Computed values

crystal & space group & theory & result \\
\hline
LaAl & Pm-3m & DFT (r2SCAN) & conventional cell volume 55.26 Å³; number of formula units Z 1 \\
zinc-blende GaN & F-43m & PET-MAD-S 1.6 (machine-learned potential) & unit-cell volume (8 atoms) 90.97 Å³; volume per atom 11.37 Å³ \\
PtZnSb2 & P-3m1 & DFT (PBE) & volume of the unit cell 90.57 Å³; number of formula units Z 1 \\
Hf2Pt3Zn & P4mm & DFT (r2SCAN) & cell volume 102.3 Å³; number of formula units Z 1 \\
PbScAuSe3 & P21/m & DFT (r2SCAN) & volume of the conventional unit cell 290.1 Å³; number of atoms in the cell 12 \\
Zr4Co2N & Fd-3m & DFT (r2SCAN) & unit cell volume 1801 Å³; number of atoms in the cell 112 \\
PtCuPS2 & Cmc2_1 & MACE-MPA-0 (machine-learned potential) & unit cell volume 340.0 Å³; number of atoms in the cell 20 \\
pyrite-type ZnSe2 & - & r2SCAN+rVV10 & volume of the unit cell (12 atoms) 246.8 Å³ \\
zinc-blende NbN & - & revTPSS & cell volume (8 atoms) 109.1 Å³ \\
A15 V3Si & Pm-3n & DFT (PBEsol) & cell volume V 100.5 Å³; number of formula units Z 2 \\
Cs2RbCr2F9 & P63/mmc & PBE+U & cell volume 532.0 Å³; number of atoms in the cell 28 \\
antifluorite Rb2S & Fm-3m & DFT (PBE) & cell volume V 481.3 Å³; number of formula units Z 4 \\
Cs2KRhF6 & Fm-3m & PET-MAD-S 1.6 (machine-learned potential) & volume of the conventional unit cell 742.5 Å³; number of formula units Z 4 \\
Nb3SiC & Cmcm & DFT (r2SCAN) & conventional cell volume 288.0 Å³; number of atoms in the cell 20 \\
NaBiF4 & I4_1/amd & DFT (r2SCAN) & unit-cell volume 340.7 Å³; number of formula units Z 4 \\
TlHf3V8O24 & P1 & hybrid DFT (HSE06) & cell volume V (36 atoms) 511.6 Å³; volume per atom 14.21 Å³ \\